First-principles data

According to PBE, ReMoO$_6$ (space group Cmmm, #65) has a conventional cell volume (48 atoms) of 719.4 Å³.
At the r2SCAN+rVV10 level, LiRuRhSn (space group F$\bar{4}$3m, #216) shows a conventional cell volume (16 atoms) of 231.2 Å³ and a volume per atom of 14.45 Å³.
According to LDA, ZnCd$_2$S$_3$ (space group Cmc2$_1$, #36) has a conventional cell volume (Z = 4) of 535.9 Å³ and a volume per atom of 22.33 Å³.
At the r2SCAN level, BaNiRhSb$_2$ (space group I$\bar{4}$m2, #119) shows a conventional cell volume of 240.9 Å³ and a number of atoms in the cell of 10.
At the PBEsol level, NaRa$_2$ReO$_6$ (space group Fm$\bar{3}$m, #225) shows a conventional cell volume (40 atoms) of 589.7 Å³.
According to r2SCAN, La$_2$Cr$_2$B$_3$ (space group R$\bar{3}$m, #166) has a conventional cell volume (hexagonal axes) of 706.9 Å³, a number of formula units Z of 6 and a volume per atom of 16.83 Å³.
At the PBE+D3(BJ) level, W2Ti2S3Se5 (space group P3m1) shows a conventional cell volume (12 atoms) of 233.0 Å³.
At the r2SCAN+rVV10 level, Ga4SbAs3 (space group Pmn21) shows a conventional cell volume of 382.1 Å³ and a number of formula units Z of 2.